Simulation summary

Li<sub>2</sub>TiTeO<sub>6</sub> [R3]; r2SCAN; volume of the conventional unit cell (hexagonal axes, 30 atoms): 295.5 Å³
Co<sub>4</sub>Ni<sub>4</sub>N [I4/mmm]; SevenNet-l3i5 (machine-learned potential); unit cell volume (Z = 2): 186.6 Å³
Sn<sub>3</sub>Pb<sub>5</sub>O<sub>8</sub> [Cm]; r2SCAN; conventional cell volume (Z = 2): 623.1 Å³
CuBeAs [F-43m]; r2SCAN+rVV10; cell volume V (12 atoms): 169.1 Å³
Pb4GeSn3 [Cmm2]; PBEsol; volume of the unit cell (16 atoms): 581.7 Å³; volume per atom: 36.35 Å³
Ga<sub>3</sub>Al<sub>3</sub>N<sub>5</sub>As [P3m1]; r2SCAN; unit cell volume (12 atoms): 149.8 Å³
NiCu<sub>4</sub>Al<sub>2</sub> [Cm]; r2SCAN; unit cell volume: 168.3 Å³; number of atoms in the cell: 14
AgCu<sub>2</sub>PS<sub>4</sub> [Pmn2<sub>1</sub>]; r2SCAN; unit cell volume: 295.5 Å³; number of formula units Z: 2
Cs<sub>2</sub>YSb<sub>4</sub>O<sub>12</sub>F [R-3]; HSEsol; unit-cell volume (hexagonal axes): 1012 Å³; number of atoms in the cell: 60
Al4N3Sb [Pmm2]; PBEsol+D3(BJ); unit cell volume: 104.8 Å³; number of atoms in the cell: 8; volume per atom: 13.10 Å³
scheelite-type BaWO<sub>4</sub> [I4<sub>1</sub>/a]; HSEsol; unit cell volume (Z = 4): 391.4 Å³; volume per atom: 16.31 Å³
BaGa<sub>2</sub>MoS<sub>6</sub> [P2<sub>1</sub>]; r2SCAN; unit cell volume (Z = 8): 2029 Å³
NaSr<sub>2</sub>LaSe<sub>4</sub> [I4/mmm]; r2SCAN; volume of the unit cell: 475.7 Å³; number of atoms in the cell: 16
NaYPuCl<sub>6</sub> [P-31c]; r2SCAN+U; cell volume: 517.7 Å³; number of atoms in the cell: 18; volume per atom: 28.76 Å³
XeF2 [I4/mmm]; r2SCAN+D4; conventional cell volume (Z = 2): 125.8 Å³; volume per atom: 20.97 Å³
Cd<sub>4</sub>S<sub>3</sub>Te [Cm]; vdW-DF-cx; cell volume: 438.6 Å³; number of formula units Z: 2; volume per atom: 27.41 Å³
Cu<sub>2</sub>SiSe<sub>3</sub> [P1]; HSE06; unit cell volume (Z = 3): 378.5 Å³
Sc2ZrIn [Pmm2]; PET-OMat-S (machine-learned potential); unit cell volume: 93.31 Å³; number of atoms in the cell: 4
VNbCN [R3m]; r2SCAN; unit cell volume (hexagonal axes, 12 atoms): 119.9 Å³
AuCu2Zn [Pmmm]; PBEsol; volume of the conventional unit cell (4 atoms): 53.26 Å³
ilmenite-type NaNbO3 [R-3]; PBEsol; cell volume V (hexagonal axes, 30 atoms): 385.7 Å³
LaRh<sub>3</sub>Si<sub>2</sub> [P6/mmm]; r2SCAN; unit-cell volume: 99.58 Å³; number of atoms in the cell: 6
LaTiGaGe<sub>2</sub> [I-4m2]; PBEsol; cell volume V (10 atoms): 196.7 Å³; volume per atom: 19.67 Å³
Li<sub>3</sub>NiCo<sub>4</sub>O<sub>8</sub> [R-3m]; r2SCAN; volume of the unit cell (hexagonal axes, 48 atoms): 403.2 Å³; volume per atom: 8.400 Å³
La3Mn2NbO9 [P321]; r2SCAN+U; unit cell volume: 202.9 Å³; number of atoms in the cell: 15; volume per atom: 13.53 Å³
SnHgSe2 [P-6m2]; PBE+D3(BJ); unit cell volume (8 atoms): 262.5 Å³
TiNb<sub>5</sub> [P2/m]; PBE; cell volume V: 107.8 Å³; number of atoms in the cell: 6
Ba<sub>4</sub>AsBiO [I4mm]; PBEsol; conventional cell volume: 480.4 Å³; number of atoms in the cell: 14; volume per atom: 34.32 Å³
GaVC₂ [P6₃mc]; SevenNet-l3i5 (machine-learned potential); unit cell volume: 96.94 Å³; number of atoms in the cell: 8
CdHgS<sub>2</sub> [P-6m2]; LDA; unit cell volume: 209.6 Å³; number of formula units Z: 2; volume per atom: 26.20 Å³
TiW<sub>2</sub> [I4/mmm]; PBEsol; volume of the unit cell (Z = 2): 93.61 Å³; volume per atom: 15.60 Å³
C<sub>10</sub>H<sub>10</sub>Cl<sub>2</sub>N<sub>2</sub> [C2/c]; r2SCAN+rVV10; unit cell volume (Z = 4): 965.8 Å³